Simulation summary

According to r2SCAN, Bi$_2$O$_2$Se (space group I4/mmm) (+3% (100) biaxial strain) has a lowest optical phonon at the zone centre (negative if imaginary) of -57.71 cm⁻¹.
At the r2SCAN shifted to the HSE06 gap level, Nd$_2$Te$_4$O$_{11}$ (space group C2/c) shows a refractive index at long wavelengths of 2.06, an electronic permittivity of 4.24, a refractive index at 589 nm of 2.11, a birefringence at long wavelengths of 0.220, a birefringence at 589 nm of 0.246 and a Abbe number of 27.
According to PBEsol, YPd5Ga (space group P4/mmm) has a lowest optical phonon at the zone centre (negative if imaginary) of 93.89 cm⁻¹, a resistivity from phonons at 300 K (in the basal plane) of 10.46 μΩ cm, a resistivity from phonons at 300 K (along c) of 11.67 μΩ cm, an electron-phonon coupling constant λ of 0.159 and an electrons' mean free path at 300 K of 17.21 nm.
At the r2SCAN+U level, MnSiO$_3$(110) (space group C2/c) (terminated by O over Mn) shows a moment within spheres of topmost atoms (Mn) of 4.02 μB.
According to r2SCAN+D3(BJ), a (110)-oriented surface of Cs2RuCl6 (space group Fm-3m, No. 225) (14.3 Å thick film) has a largest spin moment on one atom of 1.458 μB.
At the LDA level, SrAlInSnO6 (space group R3) (remark: doubtful: it includes the strain energy of another functional's geometry) shows an energy of formation of -2.6 eV/atom.
According to r2SCAN, PdPt$_5$Zn$_2$ (space group Pbam) has a mean Bader basin volume (Pd) of 14.6 Å³, a mean Bader basin volume (Pt) of 16.7 Å³ and a mean Bader basin volume (Zn) of 9.9 Å³.
According to r2SCAN, SrAl$_2$ (space group P4/nmm) has a colour CIELAB (L*) of 83, a colour CIELAB (a*) of -2, a colour CIELAB (b*) of 3 and a colour CIELAB (C*) of 4.